Crystal; Space group; Method; Result
Sr2AgGe3; Fmmm, no. 69; r2SCAN; "elastic constant C44 29.1 GPa; elastic constant C55 49.2 GPa; elastic constant C66 29.1 GPa"
RbC6HO4Cl2·2H2O; P2_1/c, no. 14; r²SCAN+rVV10; elastic constant C46 0.1 GPa
BaNd2S4; Pnma, no. 62; r²SCAN+rVV10; "elastic constant C11 42.0 GPa; elastic constant C12 36.7 GPa; elastic constant C13 25.4 GPa; elastic constant C22 116 GPa; elastic constant C23 50.4 GPa; elastic constant C33 98.4 GPa"
Y6SnP3S2; C2/m, no. 12; r2SCAN; elastic constant C46 -6.9 GPa
ZnInAlS4; I-4, no. 82; r2SCAN; "elastic constant C11 67.3 GPa; elastic constant C12 41.4 GPa; elastic constant C13 32.6 GPa; elastic constant C33 64.2 GPa; elastic constant C44 34.3 GPa; elastic constant C66 44.0 GPa"
Cu8Ge3; C2/m, no. 12; r2SCAN; "elastic constant C44 29.9 GPa; elastic constant C55 42.2 GPa; elastic constant C66 54.2 GPa; elastic constant C15 -19.1 GPa; elastic constant C25 3.3 GPa; elastic constant C35 2.1 GPa"
Sc6Ge2PTe3; C2/m, no. 12; r2SCAN; "elastic constant C44 58.7 GPa; elastic constant C55 58.4 GPa; elastic constant C66 51.2 GPa; elastic constant C15 -14.2 GPa; elastic constant C25 14.4 GPa; elastic constant C35 0.2 GPa"
Sc2RhGa; P4/mmm, no. 123; r2SCAN; "elastic constant C11 147 GPa; elastic constant C12 103 GPa; elastic constant C13 89.7 GPa; elastic constant C33 137 GPa; elastic constant C44 62.6 GPa; elastic constant C66 61.1 GPa"
tetragonal BiOBr; -; r²SCAN+rVV10; "elastic constant C11 126 GPa; elastic constant C12 61.4 GPa; elastic constant C13 24.8 GPa; elastic constant C33 31.7 GPa; elastic constant C44 21.5 GPa; elastic constant C66 58.2 GPa"
YTaS4; C2/c, no. 15; r²SCAN+rVV10; "elastic constant C44 14.0 GPa; elastic constant C55 29.0 GPa; elastic constant C66 13.1 GPa; elastic constant C15 1.1 GPa; elastic constant C25 5.8 GPa; elastic constant C35 6.8 GPa"
Mo2Te3Se; P3m1, no. 156; r²SCAN+rVV10 and r²SCAN; "elastic constant C11 141 GPa; elastic constant C12 34.5 GPa; elastic constant C13 11.7 GPa; elastic constant C33 45.3 GPa; elastic constant C44 17.3 GPa; elastic constant C14 0.1 GPa"
CaGa2Cl8; C2/m, no. 12; r²SCAN+rVV10; "elastic constant C11 21.0 GPa; elastic constant C12 9.3 GPa; elastic constant C13 8.1 GPa; elastic constant C22 9.4 GPa; elastic constant C23 8.3 GPa; elastic constant C33 27.2 GPa"